DFT results

formula & symmetry & theory & valence band DOS mass [m_e] & Nv at 300 K [per cm³] & energy separation between the two highest valence bands [eV] \\
\hline
BiHgO₂Cl & No. 11 & r2SCAN+rVV10 & 9.6 & 7.5e+20 & 0.00 \\
As2P & Cm & r2SCAN+rVV10 & 0.51 & 9e+18 & 0.70 \\